Calculated properties

* CuBr3 (P-1): r²SCAN+rVV10 conventional cell volume (8 atoms) 212.9 Å³
* CuGeAsSe (Pca21): r²SCAN+rVV10 unit cell volume (16 atoms) 343.2 Å³, volume per atom 21.45 Å³
* SrAs2O6 (P-31m): DFT-PBEsol unit cell volume (9 atoms) 113.9 Å³, volume per atom 12.65 Å³
* RhCo6 (C2/m): DFT-PBEsol unit-cell volume 153.4 Å³, number of atoms in the cell 14
* LaPt10Bi (Pmmm): DFT (r2SCAN) unit-cell volume 222.0 Å³, number of formula units Z 1, volume per atom 18.50 Å³
* Co2Cu5 (Immm): MEAM (force field) volume of the conventional unit cell 164.8 Å³, number of atoms in the cell 14, volume per atom 11.77 Å³
* α-zirconium tungstate: vdW-DF2 unit-cell volume 826.8 Å³, number of atoms in the cell 44, volume per atom 18.79 Å³
* NaB3C2N2 (Pm): r²SCAN+rVV10 volume of the unit cell 352.6 Å³, number of formula units Z 4, volume per atom 11.02 Å³
* eta-AuSn4 (Ccce): DFT-PBEsol cell volume V (20 atoms) 496.7 Å³
* KH2PO3Te (Cm): WC volume of the conventional unit cell 263.6 Å³, number of formula units Z 2
* AlZrC2 (R-3m): DFT-PBE volume of the conventional unit cell (hexagonal axes, 12 atoms) 138.8 Å³, volume per atom 11.57 Å³
* BaSr(O2)2 (P4/mmm): hybrid DFT (HSE06) unit cell volume 92.22 Å³, number of formula units Z 1